Computed values

Crystal  Symmetry  Functional  Result
triclinic Mo₂Si₄O₂₃P₄  #2  r2SCAN+U  volume of the unit cell (33 atoms) 456.7 Å³; volume per atom 13.84 Å³
diamond-cubic Ge  Fd-3m  DFT (PBE)  volume of the unit cell (8 atoms) 191.7 Å³
orthorhombic Al₂ZnP₂S  #31  DFT (r2SCAN)  volume of the unit cell (Z = 2) 242.4 Å³
Ti3Mo3Al2  R32  EAM (force field)  volume of the unit cell (hexagonal axes) 412.9 Å³; number of atoms in the cell 24; volume per atom 17.20 Å³